First-principles data

| crystal | symmetry | case | method | harmonic heat capacity at 298 K by a learned potential [J/(mol K)] |
|---|---|---|---|---|
| InCsTe2 | C2/c | - | a learned potential, harmonic, at constant volume, without any electrons' part, on a structure that the potential relaxed and DFT didn't | 97.6 |
| ReV5N3 | Cm | - | a learned potential, harmonic, at constant volume, without any electrons' part, on a structure that the potential relaxed and DFT didn't | 170.1 |
| VSnO2 | P21/c | - | PET-OMat, harmonic, at constant volume, on a structure that the potential relaxed and DFT didn't | 82.4 |
| HgB2S2 | P-3m1 | element: Hg | a learned potential, harmonic, at constant volume, without any electrons' part, on a structure that the potential relaxed and DFT didn't | 87.0 |
| Fe12Mn17 | I-43m | - | a learned potential, harmonic, at constant volume, without any electrons' part, on a structure that the potential relaxed and DFT didn't | 664 |
| Ag24Sb7PS32 | Cm | - | a learned potential, harmonic, at constant volume, without any electrons' part, on a structure that the potential relaxed and DFT didn't | 1466 |
| Y2Ge | Cmcm | - | a learned potential, harmonic, at constant volume, without any electrons' part, on a structure that the potential relaxed and DFT didn't | 72.0 |
| RuNb | Pm-3m | - | PET-MAD, harmonic, at constant volume, on a structure that the potential relaxed and DFT didn't | 47.8 |